First-principles data

| compound | space group | system | experiment | method | remark | formation energy [eV/atom] |
|---|---|---|---|---|---|---|
| MgLa2N2 | I4/mmm | - | - | SOGGA | - | -1.09 |
| Mg2ZnAl | Pmmm | - | - | r2SCAN | - | -0.01 |
| D019 Ir₃W | - | - | - | r2SCAN | - | -0.36 |
| orthorhombic ZnPtIr₂Mg₂Y₃ | Amm2, orthorhombic | - | - | r2SCAN | - | -0.82 |
| Li2SnCl6 | P-31m | - | - | r2SCAN+rVV10 | - | -1.65 |
| orthorhombic vanadium tungsten germanide (V₆WGe) | Amm2, orthorhombic | - | - | r2SCAN | - | -0.17 |
| Cd3HgSSe3 | Pm | - | - | r2SCAN | - | -0.63 |
| YFeAl4 | P21/m | - | - | r2SCAN | - | -0.34 |
| tetragonal intermetallic NbMnNi₆ | P4/mmm, tetragonal | - | - | r2SCAN | - | -0.23 |
| PdTl2Cl6 | Fm-3m | - | - | LDA | doubtful: it includes the strain energy of another functional's geometry | -0.87 |
| orthorhombic cadmium zinc sulfide (CdZn₂S₃) | Cmc2₁, orthorhombic | - | - | r2SCAN | - | -0.92 |
| Ta2Si | I4/mcm | - | formation enthalpy -127 kJ/mol (298 K) | r2SCAN | - | -0.61 |
| trigonal Y₃C₂Cl | P-3m1, trigonal | - | - | HSE06 | - | -0.99 |
| ScIr2Si2 | I4/mmm | - | - | r2SCAN | - | -1.06 |
| Ge2SnSSe2 | Imm2 | - | - | PET-OMat-S (machine-learned potential) | - | -0.27 |
| orthorhombic GeTe₂F₁₂ | Pnnm, orthorhombic | - | - | r2SCAN | - | -2.37 |
| tetragonal intermetallic Ta₄Nb₃W | P4/mmm, tetragonal | - | - | r2SCAN-L | doubtful: it includes the strain energy of another functional's geometry | -0.02 |
| hexagonal intermetallic Ti₃Ir₂NiAl₃ | P-62m, hexagonal | - | - | optB88-vdW | - | -0.82 |
| hexagonal intermetallic Zn₃In | P6₃/mmc, hexagonal | - | - | r2SCAN+rVV10 | - | 0.12 |
| trigonal sodium iridium sulfide (NaIrS₂) | P-3m1, trigonal | - | - | HSE06 | - | -0.89 |
| triclinic C₁₂H₁₂N₂O₁₆Yb₂ | P-1, triclinic | - | - | r2SCAN+rVV10 | - | -1.12 |
| hexagonal ordered ScCu₂Al₁.₅Ga₁.₅ | P6/mmm, hexagonal | m/n superlattice, m = 2, n = 2 | - | PET-OMAD-S (machine-learned potential) | - | -0.34 |
| tetragonal AuCu₂PSe₄ | I-42m, tetragonal | - | - | r2SCAN | - | -0.12 |
| orthorhombic ordered Ba₀.₅Sr₀.₅Ir | Amm2, orthorhombic | - | - | r2SCAN | - | -0.30 |